Simulation summary

Within r²SCAN+rVV10, Ni₅SbTe₂ [I4/mmm] is found to have a volume of the unit cell (16 atoms) of 270.3 Å³ and a volume per atom of 16.90 Å³.